| Crystal | Space group | Case | Theory | Result |
|---|---|---|---|---|
| monoclinic Pt2Ag2Au3 | C2/m | - | DFT (r2SCAN) | interband contribution to ε2 at 3 eV 10; interband contribution to ε2 at 5 eV 5.2 |
| trigonal NiRuF6 | P312 | [1-100] axis strained by -3%, remaining dimensions unchanged | DFT (r2SCAN) | average nearest-neighbour interatomic distance 1.934 Å; shortest Ru–neighbor distance in the first coordination shell 1.929 Å; longest Ru–neighbour distance in the first coordination sphere 1.930 Å |